At the HSE level, monoclinic RhCs2Cl4F2 (C2/m) shows a theoretical minimum vertical gap between the valence and conduction bands of 1.79 eV.
According to r²SCAN, tetragonal Ru-Ga compound RuGa3 (P42/mnm) has a vibrational Helmholtz energy A_vib at 50 K of 31 meV per atom, a vibrational Helmholtz energy A_vib at 100 K of 27 meV per atom, a vibrational Helmholtz energy A_vib at 200 K of 8 meV per atom, a vibrational Helmholtz energy A_vib at 298 K of -21 meV per atom, a vibrational Helmholtz energy A_vib at 600 K of -155 meV per atom and a vibrational Helmholtz energy A_vib at 1000 K of -392 meV per atom.